r2SCAN+rVV10 and r2SCAN run on ordered Ga₀.₈₇₅Al₀.₁₂₅Sb (space group F4̄3m) finished: average electronic dielectric constant = 14.43
r2SCAN meta-GGA run on enargite-type Cu₃PSe₄ finished: average electronic dielectric constant = 12.51
r2SCAN+rVV10 and r2SCAN run on ordered Hg₀.₅Cd₀.₅Te (space group Cm) finished: average electronic dielectric constant = 10.69
r2SCAN+rVV10 and r2SCAN run on Pd₂Se₃ (palladium selenide) (space group Cmcm) finished: average electronic dielectric constant = 12.75
r2SCAN+rVV10 and r2SCAN run on NiP₂Se₆ (space group C2) finished: average electronic dielectric constant = 16.42
r2SCAN meta-GGA run on Ba₂CaMoO₆ (barium calcium molybdenum oxide) (space group Fm3̄m) finished: average electronic dielectric constant = 4.43
r2SCAN meta-GGA run on Pb₅Zr₃Ti₂O₁₅ (lead zirconium titanium oxide) (space group R3m) finished: average electronic dielectric constant = 5.93
r2SCAN meta-GGA run on cinnabar (HgS) finished: average electronic dielectric constant = 7.60, mean static relative permittivity ε_s = 17.4, average polar phonon energy = 19 meV, ⟨ħω_ph⟩ = 19 meV [experimental value: electronic permittivity 7.9 (α, along c), static permittivity 20 (cinnabar, at 1 MHz)]